DFT results

HSE06 with spin–orbit coupling run on HgRb2SnTe4 in I-42m, No. 121 finished: undoped Seebeck coefficient (600 K) = -481 μV/K, undoped Seebeck coefficient (900 K) = -330 μV/K
HSE06 with spin–orbit coupling run on triclinic NbO3Rb, conduction electrons (remark: The electrons are so heavy that they may hop rather than move in bands, which the calculation assumes) finished: Seebeck coefficient at 600 K (doping 1e+18 per cm³) = -746 μV/K, Seebeck coefficient at 600 K (doping 1e+19 per cm³) = -548 μV/K, Seebeck coefficient at 600 K (doping 1e+20 per cm³) = -350 μV/K, Seebeck coefficient at 600 K (doping 1e+21 per cm³) = -158 μV/K